Simulation summary

BSBr (space group Cc) by r²SCAN+D4 => unit cell volume 290.9 Å³, number of formula units Z 4
BaPdZnIn (space group R3m) by HSE06 => unit cell volume (hexagonal axes) 328.6 Å³, number of atoms in the cell 12, volume per atom 27.38 Å³
FeNiTe (space group P-3m1) by rev-vdW-DF2 => unit cell volume 105.5 Å³, number of atoms in the cell 6, volume per atom 17.59 Å³
CsY3Cu2Te6 (space group C2/m) by r²SCAN => unit cell volume (Z = 2) 793.0 Å³
PbSe$_2$ (space group Pnnm) by r²SCAN => unit cell volume 192.0 Å³, number of atoms in the cell 6
LiYbYWO$_6$ (space group P2$_1$) by r²SCAN => unit cell volume (Z = 2) 229.2 Å³, volume per atom 11.46 Å³
HfMo$_6$S$_8$ (space group P1) by r²SCAN => unit cell volume 275.9 Å³, number of formula units Z 1
SnSi$_2$Ge$_3$ (space group Cc) by PBE => unit cell volume (Z = 4) 583.6 Å³, volume per atom 24.32 Å³
Ga$_5$NAs$_4$ (space group Imm2) by PET-OMat-S (machine-learned potential) => unit cell volume (Z = 2) 417.7 Å³, volume per atom 20.89 Å³
Ca$_5$Al$_2$Sb$_6$ (space group Pbam) by r²SCAN+rVV10 => unit cell volume (Z = 2) 751.7 Å³
K2Ga6Se7 (space group P-6) by r²SCAN+rVV10 => unit cell volume (Z = 2) 850.8 Å³
Mg16Al13 (space group I-43m) by r²SCAN => unit cell volume (Z = 2) 1132 Å³, volume per atom 19.52 Å³
In3GaS4 (space group R3m) by r²SCAN+rVV10 => unit cell volume (hexagonal axes, 48 atoms) 1205 Å³, volume per atom 25.11 Å³
ZnHg$_5$S$_2$Te$_4$ (space group P3m1) by r²SCAN => unit cell volume 373.3 Å³, number of formula units Z 1
BaCa$_3$O$_4$ (space group Cmmm) by rigid-ion Morse (force field) => unit cell volume 243.9 Å³, number of formula units Z 2
Fe2AgAl3 (space group P4/mmm) by PBEsol => unit cell volume (6 atoms) 77.56 Å³, volume per atom 12.93 Å³
Hf$_4$RhIn (space group P4/mmm) by PBEsol => unit cell volume (Z = 1) 119.5 Å³
Ti21W2O48 (space group P2/m) by r²SCAN+U => unit cell volume (71 atoms) 759.7 Å³
ordered InAs$_{0.25}$Sb$_{0.75}$ (space group Amm2) by r²SCAN => unit cell volume (16 atoms) 536.5 Å³
Al7W8TcO32 (space group Cm) by r²SCANh => unit cell volume (Z = 2) 957.1 Å³
Ti$_3$Co$_2$RuSi$_3$ (space group Amm2) by PBEsol => unit cell volume (Z = 2) 234.9 Å³
NbIrIn (space group P$\bar{6}$2m) by r²SCAN => unit cell volume (Z = 3) 155.0 Å³
Mg$_3$BN$_3$ (space group P4/mmm) by PET-MAD-S 1.6 (machine-learned potential) => unit cell volume 74.88 Å³, number of atoms in the cell 7
Ag$_2$CdSiSe$_3$Te (space group Cm) by HSE06 => unit cell volume 436.1 Å³, number of formula units Z 2